Simulation summary

formula  symmetry  functional  convex hull distance ΔE_hull [meV atom⁻¹]  crystal binding energy relative to isolated atoms [eV per atom]  density ρ [g/cc]  spin-orbit-corrected formation energy per atom [eV per atom]
Ag2O6SbTa  No. 225  DFT (r2SCAN)  52  4.97  8.35  -1.631